Computed values

r2SCAN+rVV10 gives C16H17NO6 in P-1 a formation energy of -0.23 eV per atom.
r2SCAN+U+rVV10 predicts that KTl3Mn2Cl9 in P-3m1 has a formation energy of -1.41 eV per atom.
r²SCAN gives GdHoCu2O2Se2 in P4mm a formation energy of -2.18 eV per atom.
r²SCAN gives Mn2Pd3 in I4/mmm a formation energy of -0.48 eV per atom.
MACE-MPA-0 (machine-learned potential) gives Re3Pd5 in Cmmm a formation energy of 0.17 eV per atom.
r²SCAN predicts that Mo2GeB2 in Pmmn has a formation energy of -0.26 eV per atom.
PET-OMat-S (machine-learned potential) gives Rh2MnSe6 in C2/m a formation energy of -0.41 eV per atom.
PET-OMat-S (machine-learned potential) gives MgScSi6 in P4/mmm a formation energy of 0.07 eV per atom.
r²SCAN gives a statistically disordered mixed crystal of Cu0.062Ga0.938N in P6_3mc a formation energy of -0.53 eV per atom.
r2SCAN+U predicts that CuHg2NiF8 in P-1 has a formation energy of -1.81 eV per atom.
r2SCAN+D3(BJ) predicts that In2OTe2 in I4_1md has a formation energy of -0.56 eV per atom.
r2SCAN+U predicts that double perovskite Ca2FeOsO6 in P2_1/c has a formation energy of -2.31 eV per atom.